Computed values

r2SCAN run on Lu5Co4Ge10 in P4/mbm finished: E_hull = 0.0 meV per atom, E_coh = 4.76 eV atom⁻¹, total density of states (TDOS) at EF = 0.43 per eV per atom, bare Sommerfeld coefficient = 19.4 mJ/(mol K²), crystallographic density Dx = 9.46 g/cm³
r2SCAN run on Zr3Co4As4 in Pm, monoclinic finished: E_hull = 78 meV per atom, E_coh = 5.00 eV atom⁻¹, total density of states (TDOS) at EF = 0.37 per eV per atom, bare Sommerfeld coefficient = 9.6 mJ/(mol K²), crystallographic density Dx = 7.61 g/cm³
r2SCAN run on TiTaRh in Cmcm, orthorhombic finished: E_hull = 53 meV per atom, E_coh = 6.54 eV atom⁻¹, total density of states (TDOS) at EF = 0.85 per eV per atom, bare Sommerfeld coefficient = 6.03 mJ/(mol K²), crystallographic density Dx = 11.57 g/cm³, ΔHf (incl. SOC) = -0.513 eV atom⁻¹
r2SCAN run on YRh4Al3 in R-3m finished: E_hull = 69 meV per atom, E_coh = 5.61 eV atom⁻¹, total density of states (TDOS) at EF = 0.24 per eV per atom, bare Sommerfeld coefficient = 4.64 mJ/(mol K²), crystallographic density Dx = 8.06 g/cm³
r2SCAN run on La2Cu2Zn3 in C2/m, monoclinic finished: E_hull = 36 meV per atom, E_coh = 3.15 eV atom⁻¹, total density of states (TDOS) at EF = 0.63 per eV per atom, bare Sommerfeld coefficient = 10.36 mJ/(mol K²), crystallographic density Dx = 7.21 g/cm³
r2SCAN run on ZrTaFe in Amm2, orthorhombic finished: E_hull = 67 meV per atom, E_coh = 6.14 eV atom⁻¹, total density of states (TDOS) at EF = 0.71 per eV per atom, bare Sommerfeld coefficient = 5.01 mJ/(mol K²), crystallographic density Dx = 10.39 g/cm³, ΔHf (incl. SOC) = -0.041 eV atom⁻¹
r2SCAN run on Fe2RuRh5 in Pbam, orthorhombic finished: E_hull = 75 meV per atom, E_coh = 5.40 eV atom⁻¹, total density of states (TDOS) at EF = 0.91 per eV per atom, bare Sommerfeld coefficient = 17.12 mJ/(mol K²), crystallographic density Dx = 11.25 g/cm³
r2SCAN run on YTi2Co3 in P4/mmm, tetragonal finished: E_hull = 40 meV per atom, E_coh = 4.88 eV atom⁻¹, total density of states (TDOS) at EF = 0.35 per eV per atom, bare Sommerfeld coefficient = 4.92 mJ/(mol K²), crystallographic density Dx = 6.63 g/cm³
r2SCAN run on Ti3Co in Pnma finished: E_hull = 96 meV per atom, E_coh = 4.80 eV atom⁻¹, total density of states (TDOS) at EF = 1.02 per eV per atom, bare Sommerfeld coefficient = 9.60 mJ/(mol K²), crystallographic density Dx = 5.46 g/cm³
r2SCAN run on HfTi2Ni4As4 in Pm, monoclinic finished: E_hull = 0.0 meV per atom, E_coh = 4.94 eV atom⁻¹, total density of states (TDOS) at EF = 0.21 per eV per atom, bare Sommerfeld coefficient = 5.4 mJ/(mol K²), crystallographic density Dx = 8.19 g/cm³, ΔHf (incl. SOC) = -0.775 eV atom⁻¹
r2SCAN run on CaZnIn in Pnma, orthorhombic finished: E_hull = 0.0 meV per atom, E_coh = 2.45 eV atom⁻¹, total density of states (TDOS) at EF = 0.36 per eV per atom, bare Sommerfeld coefficient = 2.55 mJ/(mol K²), crystallographic density Dx = 5.16 g/cm³
r2SCAN run on Hf2MoPd in Fm-3m, cubic finished: E_hull = 46 meV per atom, E_coh = 6.02 eV atom⁻¹, total density of states (TDOS) at EF = 0.39 per eV per atom, bare Sommerfeld coefficient = 3.68 mJ/(mol K²), crystallographic density Dx = 13.02 g/cm³, ΔHf (incl. SOC) = -0.412 eV atom⁻¹
r2SCAN run on Pd4AgAu in P2/c, monoclinic finished: E_hull = 43 meV per atom, E_coh = 3.81 eV atom⁻¹, total density of states (TDOS) at EF = 1.22 per eV per atom, bare Sommerfeld coefficient = 17.22 mJ/(mol K²), crystallographic density Dx = 12.82 g/cm³, ΔHf (incl. SOC) = -0.032 eV atom⁻¹
r2SCAN run on Zr4SnN3 in P6_3/mmc, hexagonal finished: E_hull = 37 meV per atom, E_coh = 6.62 eV atom⁻¹, total density of states (TDOS) at EF = 0.36 per eV per atom, bare Sommerfeld coefficient = 6.80 mJ/(mol K²), crystallographic density Dx = 7.45 g/cm³, ΔHf (incl. SOC) = -1.577 eV atom⁻¹
r2SCAN run on Mg4Pt15Al in P4/mmm, tetragonal finished: E_hull = 4 meV per atom, E_coh = 5.43 eV atom⁻¹, total density of states (TDOS) at EF = 0.87 per eV per atom, bare Sommerfeld coefficient = 41.0 mJ/(mol K²), crystallographic density Dx = 16.82 g/cm³, ΔHf (incl. SOC) = -0.614 eV atom⁻¹
r2SCAN run on NbMoC in Fdd2 finished: E_hull = 85 meV per atom, E_coh = 6.92 eV atom⁻¹, total density of states (TDOS) at EF = 0.46 per eV per atom, bare Sommerfeld coefficient = 3.24 mJ/(mol K²), crystallographic density Dx = 8.46 g/cm³